First-principles data

## (111) CrB-type nickel monoboride surface
RPBE results
energy of sulfur adsorption with the revised Perdew–Burke–Ernzerhof (RPBE) functional: -1.02 eV